Computed values

formula & space group & functional & isobaric heat capacity Cp at 300 K (PBEsol) [J/(mol K)] \\
\hline
ErZnGa & P63mc & PBEsol, quasi-harmonic to first order, at constant pressure, with the electrons' part, if any & 73.5 \\
Na3TbTl4 & I-4m2 & PBEsol, quasi-harmonic to first order, at constant pressure, with the electrons' part, if any & 204.0 \\